Computed values

## tetragonal Ta<sub>3</sub>Zn (P4/mmm)
r2SCAN results
density of states at the Fermi energy including spin-orbit interaction: 0.80 per eV per atom
atomisation energy per atom including spin-orbit effects: 6.01 eV atom⁻¹

## tetragonal Ba<sub>5</sub>ZnI<sub>4</sub> (I4/m)
r2SCAN+rVV10 results
density of states at the Fermi energy including spin-orbit interaction: 0.61 per eV per atom

## trigonal LiYPt<sub>2</sub>Ge<sub>2</sub> (P-3m1)
r2SCAN results
density of states at the Fermi energy including spin-orbit interaction: 0.46 per eV per atom

## tetragonal Nb<sub>2</sub>RhAu (P4/mmm)
r2SCAN results
density of states at the Fermi energy including spin-orbit interaction: 0.63 per eV per atom

## hexagonal La<sub>6</sub>PtGa<sub>2</sub> (P-62m)
r2SCAN results
density of states at the Fermi energy including spin-orbit interaction: 0.65 per eV per atom

## Y2TaRuSi2 (P-4m2)
r2SCAN results
density of states at the Fermi energy including spin-orbit interaction: 0.55 per eV per atom
atomisation energy per atom including spin-orbit effects: 5.90 eV atom⁻¹

## trigonal TlAgBiBr<sub>6</sub> (P-31c)
r2SCAN+rVV10 results
density of states at the Fermi energy including spin-orbit interaction: 0.60 per eV per atom

## orthorhombic Y<sub>6</sub>Pd<sub>5</sub>Sn (Cmmm)
r2SCAN results
density of states at the Fermi energy including spin-orbit interaction: 0.61 per eV per atom

## monoclinic Sr<sub>3</sub>Ca<sub>2</sub>LaTe<sub>6</sub> (C2/m)
r2SCAN+rVV10 results
density of states at the Fermi energy including spin-orbit interaction: 0.23 per eV per atom

## Sr2PdAuP2 (P-6m2)
r2SCAN results
density of states at the Fermi energy including spin-orbit interaction: 0.18 per eV per atom

## L21 Rh<sub>2</sub>HfIn
r2SCAN results
density of states at the Fermi energy including spin-orbit interaction: 0.75 per eV per atom

## hexagonal Ca<sub>3</sub>IrAl<sub>3</sub>Ge<sub>2</sub> (P-62m)
r2SCAN results
density of states at the Fermi energy including spin-orbit interaction: 0.66 per eV per atom

## tetragonal Hf<sub>2</sub>PdAl<sub>8</sub> (P4/mmm)
r2SCAN results
density of states at the Fermi energy including spin-orbit interaction: 0.35 per eV per atom

## tetragonal Ca<sub>2</sub>Pt<sub>4</sub>CuGa<sub>3</sub> (P-4m2)
r2SCAN results
density of states at the Fermi energy including spin-orbit interaction: 0.38 per eV per atom

## Ta3NbGa2B2 (P3m1)
r2SCAN results
density of states at the Fermi energy including spin-orbit interaction: 0.23 per eV per atom

## tetragonal CaMg<sub>2</sub>BiN (P4/mmm)
r2SCAN results
density of states at the Fermi energy including spin-orbit interaction: 0.003 per eV per atom